Calculated properties

Calculations on Hf<sub>3</sub>SnO<sub>8</sub> (P1) with r2SCAN yield a volume of the conventional unit cell of 139.9 Å³ and a number of atoms in the cell of 12.

Calculations on IrAlSi (P2<sub>1</sub>/m) with r2SCAN yield a unit cell volume (6 atoms) of 101.1 Å³.

Calculations on niobium(IV) sulfide (C2/m) with SCAN+rVV10 yield a volume of the unit cell (6 atoms) of 116.4 Å³.

Calculations on Ca<sub>4</sub>PBiBrCl (P2/m) with r²SCAN+D3(BJ)-ATM yield a unit cell volume of 230.5 Å³ and a number of atoms in the cell of 8.